Simulation summary

With r2SCAN+U+rVV10, we obtain for KCrSn2Br8 in No. 2 a spin splitting between the valence band edges of 0.00 eV and a width of the fully spin-polarized energy window above the CBM of 1.20 eV.
Calculations on YNiF6 in P-1 with r2SCAN+U yield a spin splitting between the valence band edges of 0.79 eV and a width of the fully spin-polarized energy window above the CBM of 1.45 eV.
With r2SCAN+U, we obtain for Fe3NbV2(PO4)6 in R3 a spin splitting between the valence band edges of 0.32 eV and a width of the fully spin-polarized energy window above the CBM of 0.22 eV.
With r2SCAN+U, we obtain for Y2UPuO8 in Pmmm a spin splitting between the valence band edges of 0.45 eV and a width of the fully spin-polarized energy window above the CBM of 0.04 eV.
Calculations on Cr3TeI7 in No. 156 with r2SCAN+U+rVV10 yield a spin splitting between the valence band edges of 0.12 eV and a width of the fully spin-polarized energy window above the CBM of 1.72 eV.
Calculations on Cs2NpO2F4 in C2/m with r2SCAN+U yield a spin splitting between the valence band edges of 0.46 eV and a width of the fully spin-polarized energy window above the CBM of 0.30 eV.
Calculations on Tl2MoOF5 in No. 107 with r2SCAN+U+rVV10 yield a spin splitting between the valence band edges of 1.09 eV and a width of the fully spin-polarized energy window above the CBM of 0.60 eV.
Calculations on Li2PdRhF8 in No. 65 with r²SCAN yield a spin splitting between the valence band edges of 0.02 eV and a width of the fully spin-polarized energy window above the CBM of 0.42 eV.
Calculations on KCdPuCl6 in P-31c with r2SCAN+U yield a spin splitting between the valence band edges of 1.77 eV and a width of the fully spin-polarized energy window above the CBM of 1.27 eV.
Calculations on FeRhF6 in No. 148 with r2SCAN+U yield a spin splitting between the valence band edges of 0.01 eV and a width of the fully spin-polarized energy window above the CBM of 0.98 eV.
Calculations on RbK2CrCl6 in No. 14 with r2SCAN+U+rVV10 yield a spin splitting between the valence band edges of 0.08 eV and a width of the fully spin-polarized energy window above the CBM of 1.33 eV.
With r2SCAN+rVV10, we obtain for MgPu2Cl6 in No. 12 a spin splitting between the valence band edges of 4.15 eV and a width of the fully spin-polarized energy window above the CBM of 0.99 eV.
Calculations on Cs2KGdBr6 in No. 225 with r2SCAN+rVV10 yield a spin splitting between the valence band edges of 0.00 eV and a width of the fully spin-polarized energy window above the CBM of 0.91 eV.
Calculations on Cs3La3UTe8 in R-3m with r2SCAN+rVV10 yield a spin splitting between the valence band edges of 0.46 eV and a width of the fully spin-polarized energy window above the CBM of 0.81 eV.
Calculations on Cu3Co3Te2O16 in No. 1 with r2SCAN+U yield a spin splitting between the valence band edges of 0.02 eV and a width of the fully spin-polarized energy window above the CBM of 0.03 eV.
Calculations on CuHgZnF6 in C2/c with r2SCAN+U yield a spin splitting between the valence band edges of 0.24 eV and a width of the fully spin-polarized energy window above the CBM of 0.03 eV.
Calculations on K4MgPu3O12 in No. 229 with r2SCAN+U yield a spin splitting between the valence band edges of 1.02 eV and a width of the fully spin-polarized energy window above the CBM of 1.11 eV.
With r2SCAN+U, we obtain for CeYAc2O6 in No. 14 a spin splitting between the valence band edges of 3.12 eV and a width of the fully spin-polarized energy window above the CBM of 0.03 eV.
With r²SCAN, we obtain for Na3AmF8 in No. 139 a spin splitting between the valence band edges of 0.68 eV and a width of the fully spin-polarized energy window above the CBM of 1.43 eV.
Calculations on Fe6OF11 in No. 1 with r2SCAN+U yield a spin splitting between the valence band edges of 0.02 eV and a width of the fully spin-polarized energy window above the CBM of 1.68 eV.
Calculations on Sc3TiO6 in P-1 with r2SCAN+U yield a spin splitting between the valence band edges of 3.27 eV and a width of the fully spin-polarized energy window above the CBM of 0.18 eV.
Calculations on TlBiMnF6 in No. 163 with r2SCAN+U yield a spin splitting between the valence band edges of 1.01 eV and a width of the fully spin-polarized energy window above the CBM of 0.04 eV.
Calculations on TlPbUCl6 in P-31c with r2SCAN+U yield a spin splitting between the valence band edges of 2.33 eV and a width of the fully spin-polarized energy window above the CBM of 0.04 eV.
With r2SCAN+U+rVV10, we obtain for Fr3FeCl5 in No. 140 a spin splitting between the valence band edges of 0.86 eV and a width of the fully spin-polarized energy window above the CBM of 0.88 eV.